DFT results

Calculations on As_N-F_i in wurtzite gallium(III) nitride with DFT-HSE06 (remark: As_N–F_i can rearrange into a lower defect; shallow levels aren't counted) yield a lowest charge at which the defect is stable of -1 e.

With DFT-HSE06, we obtain for C on Al's site next to C on Al's site in α-Al2O3 [R-3c] (remark: C_Al–C_Al(-6) may not be converged; shallow levels aren't counted) a lowest charge at which the defect is stable of -6 e.

Calculations on Sn on Hf's site next to interstitial N in monoclinic HfO2 [P21/c] with DFT-HSE06 (remark: shallow levels aren't counted) yield a lowest charge at which the defect is stable of -3 e.